Calculated properties

Compound & Symmetry & Method & Elastic modulus c$_{46}$ [GPa] \\
\hline
La3Ni2Ge4 & C2/m & r2SCAN meta-GGA & 4.1 \\